Simulation summary

| crystal | space group | functional | cell volume V [Å³] | number of atoms in the cell |
|---|---|---|---|---|
| Ag2PdBr6 | P-31m, #162 | vdW-DF3-opt1 | 225.3 | 9 |